Computed values

Calculations on CsMgZn3As3 [Pmm2] with PET-MAD-S 1.6 (machine-learned potential) yield a unit cell volume (8 atoms) of 191.9 Å³.
Calculations on Cd1 S2 Zn1 [P3m1, No. 156] with PET-OMAD-S (machine-learned potential) yield a volume of the unit cell of 87.60 Å³ and a number of formula units Z of 1.
Calculations on Cu3 Mn1 Se4 [P$\bar{4}$3m, No. 215] with r2SCAN+rVV10 yield a unit-cell volume of 167.0 Å³, a number of formula units Z of 1 and a volume per atom of 20.87 Å³.
Calculations on Ag1 Pd10 Zn1 [C2/m, No. 12] with HISS yield a unit cell volume (24 atoms) of 361.0 Å³.
Calculations on Pd6 Sb1 Sc1 [P4/mmm, No. 123] with SevenNet-l3i5 (machine-learned potential) yield a volume of the conventional unit cell of 131.6 Å³ and a number of atoms in the cell of 8.
Calculations on Al1 Hf2 Tc1 [P4/mmm, No. 123] with DFT (r2SCAN) yield a unit cell volume (4 atoms) of 71.76 Å³.
With DFT-PBEsol, we obtain for 4H-carborundum a volume of the unit cell (Z = 4) of 82.67 Å³.
Calculations on cubic perovskite caesium calcium chloride [Pm$\bar{3}$m, No. 221] with DFT-PBE yield a volume of the conventional unit cell (Z = 1) of 163.3 Å³.
Calculations on Au1 Na7 O14 Sc6 [P$\bar{1}$, No. 2] with DFT (r2SCAN) yield a conventional cell volume of 333.8 Å³ and a number of formula units Z of 1.
Calculations on Hf4 Mo1 N5 [R$\bar{3}$m, No. 166] with MACE-MPA-0 (machine-learned potential) yield a unit cell volume (hexagonal axes) of 343.8 Å³ and a number of atoms in the cell of 30.
With DFT-PBE, we obtain for B2 Dy2 Ir5 [R$\bar{3}$m, No. 166] a volume of the conventional unit cell (hexagonal axes) of 818.1 Å³, a number of atoms in the cell of 54 and a volume per atom of 15.15 Å³.
Calculations on Nb2 S7 Se1 W2 [P3m1, No. 156] with PBE+D3(BJ) yield a volume of the conventional unit cell of 219.3 Å³ and a number of formula units Z of 1.
Calculations on LaCoAuGa2 [P4/nmm] with rVV10 yield a cell volume V (10 atoms) of 197.8 Å³ and a volume per atom of 19.78 Å³.
Calculations on Ag1 Ba1 Pd1 Sn2 [I$\bar{4}$m2, No. 119] with DFT (r2SCAN) yield a unit-cell volume (10 atoms) of 260.0 Å³ and a volume per atom of 26.00 Å³.
With DFT (r2SCAN), we obtain for Ni2 V3 [I4/mmm, No. 139] a volume of the unit cell (10 atoms) of 119.2 Å³ and a volume per atom of 11.92 Å³.
Calculations on SnSe2 [R-3m] with r2SCAN+rVV10 yield a unit cell volume (hexagonal axes, Z = 3) of 241.0 Å³ and a volume per atom of 26.78 Å³.
With r2SCAN+rVV10, we obtain for Li2 Mo3 Te4 [R3, No. 146] a cell volume V (hexagonal axes, 54 atoms) of 1229 Å³.
With PET-OMat-S (machine-learned potential), we obtain for C2 Cr1 Mo1 [R$\bar{3}$m, No. 166] a cell volume V (hexagonal axes) of 114.1 Å³ and a number of atoms in the cell of 12.
Calculations on Na1 Sc1 Sn1 [Pnma, No. 62] with DFT-PBE yield a unit-cell volume of 334.6 Å³ and a number of atoms in the cell of 12.
Calculations on C1 Mo3 Ni3 [Fd$\bar{3}$m, No. 227] with revTPSS yield a unit cell volume of 1314 Å³, a number of formula units Z of 16 and a volume per atom of 11.73 Å³.
Calculations on Al4 As1 P1 Sb2 [P1, No. 1] with PET-OMat-S (machine-learned potential) yield a unit cell volume of 414.1 Å³, a number of formula units Z of 2 and a volume per atom of 25.88 Å³.
With DFT-PBEsol, we obtain for wurtzite indium(III) nitride [P6$_{3}$mc, No. 186] a conventional cell volume (4 atoms) of 61.59 Å³.
With DFT (r2SCAN), we obtain for chalcopyrite CuTlTe$_{2}$ a unit cell volume (16 atoms) of 503.4 Å³ and a volume per atom of 31.46 Å³.
Calculations on Au4 Ni1 [I4/m, No. 87] with HISS yield a volume of the conventional unit cell (Z = 2) of 161.0 Å³.